DFT results

Q: What does DFT (r2SCAN) give for MnCoAl₁₂ [#38]?
A: The elastic constant C44 is 72.8 GPa, the elastic constant C55 is 73.1 GPa and the elastic constant C66 is 41.3 GPa.

Task: estimate the DFT (r2SCAN) result for Nb₅Al₄ [#193].
Answer: elastic constant C11 299 GPa, elastic constant C12 96.1 GPa, elastic constant C13 80.3 GPa, elastic constant C33 306 GPa and elastic constant C44 46.0 GPa

Q: What does DFT (r2SCAN) give for Ho₃FeB₇ [#63]?
A: The elastic constant C11 is 357 GPa, the elastic constant C12 is 87.1 GPa, the elastic constant C13 is 80.9 GPa, the elastic constant C22 is 344 GPa, the elastic constant C23 is 81.4 GPa and the elastic constant C33 is 392 GPa.

Task: estimate the DFT (r2SCAN) result for Y₂VIr₃ [#166].
Answer: elastic constant C11 321 GPa, elastic constant C12 108 GPa, elastic constant C13 123 GPa, elastic constant C33 327 GPa, elastic constant C44 46.4 GPa and elastic constant C14 3.7 GPa

Q: What does r2SCAN+rVV10 give for Co(CH₄N₂S)₂(SCN)₂ [#2]?
A: The elastic constant C45 is -6.0 GPa, the elastic constant C46 is -1.1 GPa and the elastic constant C56 is -1.9 GPa.

Task: estimate the DFT (r2SCAN) result for La₂ZrN₂Te₂ [#139].
Answer: elastic constant C11 211 GPa, elastic constant C12 93.7 GPa, elastic constant C13 30.1 GPa, elastic constant C33 45.2 GPa, elastic constant C44 39.5 GPa and elastic constant C66 101 GPa

Task: estimate the DFT (r2SCAN) result for V₁₀Ge₆B [#162].
Answer: elastic constant C11 347 GPa, elastic constant C13 78.0 GPa, elastic constant C33 344 GPa, elastic constant C44 113 GPa and elastic constant C15 16.8 GPa

Task: estimate the r2SCAN+rVV10 result for C₁₃H₁₃AgN₂O₂S [#2].
Answer: elastic constant C11 18.7 GPa, elastic constant C12 8.6 GPa, elastic constant C13 12.4 GPa, elastic constant C22 33.0 GPa, elastic constant C23 10.6 GPa and elastic constant C33 28.3 GPa

Task: estimate the DFT (r2SCAN) result for La4Bi2O9 [P1].
Answer: elastic constant C45 2.2 GPa, elastic constant C46 -2.9 GPa and elastic constant C56 4.1 GPa

Q: What does DFT (r2SCAN) give for Nb₅Mo₄Ir [#123]?
A: The elastic constant C11 is 373 GPa, the elastic constant C12 is 179 GPa, the elastic constant C13 is 149 GPa, the elastic constant C33 is 401 GPa, the elastic constant C44 is 61.2 GPa and the elastic constant C66 is 68.0 GPa.

Task: estimate the DFT (r2SCAN) result for CuMgP₄O₁₂ [#15].
Answer: elastic constant C46 -1.5 GPa

Task: estimate the r2SCAN+rVV10 result for CuPO₃F·2H₂O [#14].
Answer: elastic constant C44 34.9 GPa, elastic constant C55 14.1 GPa, elastic constant C66 14.3 GPa, elastic constant C15 -0.6 GPa, elastic constant C25 5.2 GPa and elastic constant C35 -13.2 GPa

Q: What does r2SCAN+rVV10 give for PbTe₃ [#129]?
A: The elastic constant C11 is 67.6 GPa, the elastic constant C12 is 49.7 GPa, the elastic constant C13 is 35.4 GPa, the elastic constant C33 is 63.6 GPa, the elastic constant C44 is 2.7 GPa and the elastic constant C66 is 49.6 GPa.

Q: What does DFT (r2SCAN) give for Ho₂InGe₂ [#127]?
A: The elastic constant C11 is 102 GPa, the elastic constant C12 is 56.0 GPa, the elastic constant C13 is 56.2 GPa, the elastic constant C33 is 143 GPa, the elastic constant C44 is 53.4 GPa and the elastic constant C66 is 18.0 GPa.

Task: estimate the DFT (r2SCAN) result for ordered Ta₀.₂₅Nb₀.₇₅V₂ [#156].
Answer: elastic constant C11 268 GPa, elastic constant C12 166 GPa, elastic constant C13 165 GPa, elastic constant C33 267 GPa, elastic constant C44 40.1 GPa and elastic constant C14 -1.0 GPa

Q: What does DFT (r2SCAN) give for lomonosovite (Na₅Ti₂Si₂O₉(PO₄))?
A: The elastic constant C24 is 13.2 GPa, the elastic constant C25 is -2.8 GPa, the elastic constant C26 is -7.3 GPa, the elastic constant C34 is 6.0 GPa, the elastic constant C35 is -3.3 GPa and the elastic constant C36 is 0.8 GPa.